DFT results

According to PBEsol+SOC, FeNi₄Al in C2/m (remark: other calculations of this phase find no net moment) has a net moment of 3.40 μB/formula unit.
At the DFT (r2SCAN) level, LiRhV₂O₆ in Pnnm shows a net moment of 2.0 μB/formula unit.
At the r2SCAN+rVV10 level, RbRhBi3 in P21/m shows a net moment of 0.00 μB/formula unit.
According to DFT-PBE, Cu₂ZrSi in Fm3̄m has a net moment of 0.00 μB/formula unit.
According to DFT-PBEsol, NbVCl₆ in I4/mmm (remark: not the ground state) has a net moment of 0.00 μB/formula unit.
According to DFT (r2SCAN), CaCu5-type ThCo₅ has a net moment of 6.81 μB/formula unit.
According to DFT (r2SCAN), ScAu₈ in I4/mmm has a net moment of 0.00 μB/formula unit.
According to DFT (r2SCAN), Nb₃VS₆ in P6₃22 has a net moment of 0.00 μB/formula unit.
According to DFT (r2SCAN), Pb₃As₂ in R3̄m has a net moment of 0.00 μB/formula unit.
According to DFT (r2SCAN), Pu(PO₄)F in Pnma has a net moment of 4.00 μB/formula unit.
At the DFT (r2SCAN) level, perovskite YRuO₃ shows a net moment of 0.00 μB/formula unit.
According to DFT (r2SCAN), Ac₃Tc₂O₁₀ in C2/m has a net moment of 0.00 μB/formula unit.
According to DFT (r2SCAN), Zr₆CN₃ in R3 has a net moment of 0.00 μB/formula unit.
According to r2SCAN+rVV10, (COS)(CO₂)₅ in P2₁ has a net moment of 0.00 μB/formula unit.
According to DFT (r2SCAN), SnGe₇ in P4̄3m has a net moment of 0.00 μB/formula unit.
According to DFT (r2SCAN), LiTaO₂ in P6₃/mmc has a net moment of 0.00 μB/formula unit.
At the DFT-PBEsol level, B2 zirconium cobalt in Pm3̄m (remark: not the ground state) shows a net moment of 0.44 μB/formula unit.
According to DFT-PBE, Fe₂Co in Fmmm (remark: another spin order may be lower) has a net moment of 6.84 μB/formula unit.
At the DFT (r2SCAN) level, K₂ScH₄ in I4/mmm shows a net moment of 0.00 μB/formula unit.
At the DFT (r2SCAN) level, Cr3Co4CuO12 in Im-3 (remark: another spin order may be lower) shows a net moment of 7.0 μB/formula unit.
At the r2SCAN+rVV10 level, Ba₂InAsTe₂ in Pnma shows a net moment of 0.00 μB/formula unit.
At the DFT (r2SCAN) level, In₂Ti₈N₉ in R3̄m shows a net moment of 0.00 μB/formula unit.
At the DFT (r2SCAN) level, CsPt5SnTe2 in P4/mmm shows a net moment of 0.00 μB/formula unit.
According to DFT (LDA), VPd2Pt in P4/mmm (remark: other calculations of this phase find no net moment) has a net moment of 1.16 μB/formula unit.